{"formula": "pyrite-type RuS2", "sg": "Pa-3", "case": "Se on S's site, in the growth that favours it most", "xc": "r²SCAN with HSE06 band edges", "formation energy in the 0 charge state with the Fermi level at the valence band maximum [eV]": 0.23}
{"formula": "RbRaF6", "sg": "Pm-3", "case": "+1% strain applied along the [001] axis", "xc": "r2SCAN", "lowest zone-center optical phonon frequency (negative if imaginary) [1/cm]": 70.43}